Simulation summary

SevenNet-0+D3(BJ) (machine-learned potential) gives InCu7O4 [P2/m] (remark: doubtful: it relaxed to a cell whose proportions differ from the given one's by over 8%) a volume of the conventional unit cell (Z = 1) of 157.2 Å³ and a volume per atom of 13.10 Å³.

GGA-PBEsol gives Eu2ZrTiO6 [P4/mmm] a conventional cell volume of 129.0 Å³ and a number of atoms in the cell of 10.